Calculations on Ce6Mg23Si [Fm-3m] with r2SCAN meta-GGA yield an elastic constant (C11) of 60.4 GPa, an elastic constant (C12) of 28.1 GPa and an elastic constant (C44) of 30.5 GPa. Calculations on tetragonal FeCeSi [P4/nmm] with r2SCAN meta-GGA yield an elastic constant (C11) of 135 GPa, an elastic constant (C12) of 14.2 GPa, an elastic constant (C13) of 29.8 GPa, an elastic constant (C33) of 103 GPa, an elastic constant (C44) of 17.7 GPa and an elastic constant (C66) of 87.5 GPa. With r2SCAN meta-GGA, we obtain for orthorhombic AlYO3 [Cmcm] an elastic constant (C44) of 111 GPa, an elastic constant (C55) of 89.8 GPa and an elastic constant (C66) of 52.1 GPa. Calculations on monoclinic Sn2Au2La3 [C2/m] with r2SCAN meta-GGA yield an elastic constant (C46) of 1.3 GPa.